DFT results

## SrNaSb (space group F-43m)
DFT-r2SCAN results
relative energy of the ZrBeSi-type form: 14 meV per atom